Computed values

CdZn₂S₂Se [P3m1, trigonal] | DFT-r2SCAN | calculated direct gap Eg,dir: 1.700 eV
a-Al₂O₃ with a crystalline Al₃Mo metal gate, with 7 O/nm² at the interface | r2SCAN with HSE06 band edges (remark: a learned potential made the glass; doubtful) | hole injection barrier: 5.137 eV
cubic YSe(100) with a tetragonal Ba₂Nb₅O₉(001) overlayer | r2SCAN+rVV10 | ideal work of separation: 1.71 J m⁻² | d_min (film–substrate): 2.42 Å | contact potential difference: 0.12 eV
K2(OH)Br [P21/m], interstitial H, in the growth that favours it most | r2SCAN with HSE06 band edges | energy of defect formation with the Fermi level at the gap centre: 0.81 eV
La₃MoC₃ [P6₃/m, hexagonal] | DFT-r2SCAN | calculated energy gap: 0.00 eV
CrIrI6 [C2] | r2SCAN+U+rVV10 | magnetization M: 0.38 μ_B/atom
IrPtNi₄Al₆ [I4mm, tetragonal] | DFT-PBEsol | incompressibility: 188 GPa
Ca₄MgAu [F-43m, cubic], neutral missing calcium atom (v_Ca), at (0.31, 0, 0), Wyckoff 24f, μ_Ca at the Ca-rich limit | DFT-r2SCAN | defect formation enthalpy ΔHf: 1.14 eV
Sc₄AsS₃ [Cmmm, orthorhombic] | DFT-r2SCAN | average volume per atom: 18.4 Å³ per atom
C14H18Br2I2N2 [P-1] | r2SCAN + SOC | spin-orbit-induced spin splitting in the valence band: 0.00 meV | spin-splitting parameter α of the valence band: 0.00 eV Å | spin splitting of the conduction band: 0.00 meV | spin-splitting parameter α of the conduction band: 0.00 eV Å
La₃Mg₇Pt₄ [C2/m, monoclinic] | DFT-r2SCAN | elastic stiffness C46: 6.7 GPa
TiSnO3 [I4/m], O vacancy, site 8h at 0.05 0.76 0 | r2SCAN+rVV10 with HSE06 band edges (remark: further charges may be stable; By its imaginary polar vibration the perfect crystal would distort at 0 K, and these numbers are for the undistorted form) | no-phonon line energy for hole trapping by the defect in charge state +1: 1.60 eV | relaxation energy for hole capture in charge state +1: 0.75 eV | mean phonon energy ħω for hole capture at q = +1: 67 meV | lower bound on the Huang–Rhys factor S for hole capture in charge state +1: 11.2 | classical nonradiative hole-trapping barrier (defect charge +1 before capture): 0.24 eV | luminescence band maximum for radiative capture of a hole by the defect with charge +1: 0.85 eV
La₂NiGaO₆ [C2/m, monoclinic] | r2SCAN+U | K/G: 2.62 | longitudinal wave velocity: 5.91 km s⁻¹ | transverse acoustic velocity: 2.97 km s⁻¹ | Debye velocity: 3.33 km s⁻¹ | θ_Debye: 438 K | κph,min: 1.3 W/mK
InP₀.₄₈₉Sb₀.₅₁₁ [F-43m, cubic], randomly mixed alloy | r2SCAN+rVV10 | heat of formation: -0.24 eV/atom
Zr₄CuAl [P4/mcc, tetragonal] | DFT-r2SCAN | density of states at the Fermi level: 1.26 per eV per atom
C14H16N2O6Zn [P-1] | r2SCAN+rVV10 | incompressibility: 15 GPa
Tl₉ScTe₆ [I4/m, tetragonal] | r2SCAN+rVV10 | E above hull: 2 meV/atom | cohesive energy (E_coh): 3.05 eV/atom | density ρ: 8.67 g cm⁻³ | formation energy per atom including spin-orbit coupling: -0.466 eV/atom
KAuSe₂ [P4/mbm, tetragonal], -3% biaxial strain parallel to (100), zero out-of-plane strain | DFT-PBEsol | lowest Γ-point phonon frequency excluding acoustic modes (imaginary reported as negative): 25.53 cm-1
wurtzite-stannite Cu₂MgSiSe₄ | r2SCAN + SOC | intrinsic conductivity per unit relaxation time (σ/τ) at T = 900 K: 0.0015 ×10¹⁸ per Ω m s
NaGe₂VO₆ [C2/c, monoclinic] | r2SCAN+U | single-axis rms displacement u_rms (Na, 0 K): 0.065 Å | single-axis rms displacement u_rms (Ge, 0 K): 0.035 Å | single-axis rms displacement u_rms (V, 0 K): 0.038 Å | single-axis rms displacement u_rms (O, 0 K): 0.057 Å
CuPt-ordered GaAlAs₂ | G0W0 with spin-orbit coupling | calculated energy gap: 1.82 eV
K₂YAsO₄ [P2/m, monoclinic] | HSE06+BSE | reflectivity at 589 nm: 16.40 % | index of refraction at 589 nm: 2.361
Rb4V3F10 [I4/mmm] | r2SCAN+U | average Bader volume of Rb: 23.7 Å^3 | average Bader volume of V: 10.1 Å^3 | average Bader volume of F: 14.2 Å^3
TiPdSi2 [Pmn21] | DFT (LDA) | DOS near EF (about ±0.2 eV): 0.430 states/eV per atom
BaLaMg₁₀ [Pmmm, orthorhombic] | DFT-r2SCAN | 5d-projected local density of states at the Fermi level per eV per barium atom: 1.11 | 5d-projected local density of states at the Fermi level per eV per lanthanum atom: 1.44 | 4f-projected local density of states at the Fermi level per eV per lanthanum atom: 0.11
C₁₈H₄N₂O₄ [P2₁/c, monoclinic] | r2SCAN+rVV10 | carbon 2p occupation number per atom: 2.5 | C 2p-band center vs. VBM (occupied states): -5.08 eV | hydrogen 1s occupation number per atom: 0.7 | H 1s-band center vs. VBM (occupied states): -5.66 eV | oxygen 2p occupation number per atom: 4.5 | O 2p-band center vs. VBM (occupied states): -3.52 eV
Sr₂NbO₄ [I4/mmm, tetragonal], +1% uniaxial deformation along [110] | DFT-HSE06 | average volume per atom: 14.5 Å³ per atom
Li₂AgAsS₄ [I-42m, tetragonal] | DFT-r2SCAN | a: 5.655 Å | c: 10.43 Å | density ρ: 3.236 g cm⁻³ | average nearest-neighbour interatomic distance: 2.289 Å | minimum first-shell coordination distance d_min of As: 2.184 Å | longest As bond length in the first coordination shell: 2.184 Å
morinite (NaCa₂Al₂(PO₄)₂(OH)F₄·2H₂O), 600 K | DFT-r2SCAN | intragrain lattice thermal conductivity along a for a grain size of 100 nm: 1.7 W/mK | intragranular κ_lat along the b axis (grain size 100 nm): 1.8 W/mK | κL along c in a single 100 nm grain: 1.5 W/mK
BaPd₂Bi₂ [P4/nmm, tetragonal] | r2SCAN+rVV10 | real permittivity ε′ at 633 nm: -5.0 | absorptive part ε2 of the complex permittivity for 633 nm light: 7.3
NaAg₂AlF₆ [R-3, rhombohedral] | DFT-r2SCAN | E above hull: 0.0 meV/atom | cohesive energy (E_coh): 4.22 eV/atom | density ρ: 5.10 g cm⁻³
cubic SiC₂N₄(110) with an orthorhombic GeSe(001) overlayer | r2SCAN+rVV10 | ideal work of separation: 0.245 J m⁻² | d_min (film–substrate): 1.94 Å | interfacial dipole energy: 0.0502 eV